crystal, theory, "random phase approximation (RPA) energy difference, ZrBeSi prototype minus this structure [meV atom⁻¹]", absolute energy difference with respect to the ZrBeSi-type polymorph in the random-phase approximation [meV atom⁻¹]
half-Heusler TiFeTe, the RPA on a second structure type (on r2SCAN's orbitals), 456, 456